Calculated properties

Boltzmann equation in r²SCAN+rVV10, with K's mass set to 132.9 gives CsK2TaTe4 in Pnma (temperature: 300, mass of: K, mass: 132.9) a mean phonon Γ/ω at 300 K (r2SCAN BTE, atomic mass of one species altered) of 9.23 %.